1. rhombohedral ordered Ta$_{0.5}$Nb$_{0.5}$As (space group No. 166): PBEsol unit cell volume (hexagonal axes) 212.5 Å³, number of atoms in the cell 12